Calculated properties

compound  space group  system  functional  ΔE_sub [eV]
orthorhombic HfRhAs  Pnma  Ga-for-As substitution, substituted fraction x = 1/8  DFT (r2SCAN)  0.70